With r2SCAN+U, we obtain for Rb2NaVF6 (R-3m) an energy above hull of 0.0 meV/atom and a density of 3.96 g/cm³. Experiment gives Rb2NaVF6 (elpasolite, Fm-3m) a density of 3.92 g/cm³ (powder).

With r2SCAN+rVV10, we obtain for MgBi4Te7 (P-3m1) an energy above hull of 4 meV/atom, a cohesive energy of 2.85 eV/atom, a density of 7.22 g/cm³ and a formation energy with spin-orbit coupling of -0.323 eV/atom.